{"compound": "SrZnOS", "space_group": "Pnma", "method": "DFT (r2SCAN)", "volume of the unit cell [Å³]": 312.0, "number of atoms in the cell": 16}
{"compound": "calcite-type GaBO3", "method": "r2SCAN+D4", "unit cell volume (hexagonal axes, Z = 6) [Å³]": 255.0, "volume per atom [Å³]": 8.500}
{"compound": "YAlN2", "space_group": "P3m1", "method": "PET-OMAD-S (machine-learned potential)", "unit-cell volume (Z = 1) [Å³]": 56.38, "volume per atom [Å³]": 14.09}
{"compound": "TaPd2Zn", "space_group": "Fmmm", "method": "DFT-PBEsol", "remark": "doubtful: it relaxed to a cell whose proportions differ from the given one's by over 8%", "volume of the conventional unit cell [Å³]": 236.7, "number of formula units Z": 4, "volume per atom [Å³]": 14.79}